Calculated properties

AgCuAl2S4 (space group I-42m) | GGA-PBEsol | lowest optical-branch frequency at the BZ center (negative for an imaginary mode): 68.78 cm-1
Ir2SnTe6 (space group C2/m) | r²SCAN+rVV10 | density of states at the Fermi level with spin-orbit coupling: 0.41 per eV per atom
VPt12Ga3 (space group P4/mmm) | r²SCAN | electric field gradient (EFG) V_zz at vanadium nuclei: -2.56 ×10²¹ V/m² | V-site field-gradient asymmetry parameter: 0.00 | magnitude of the V quadrupole coupling constant: 3.22 MHz | max. NQR freq. (V): 0.690 MHz
chromium(III) nitride (space group I4/mmm), uniaxial strain ∥ [100]: -3% | DFT-LDA | net magnetization: 0.00 μB/atom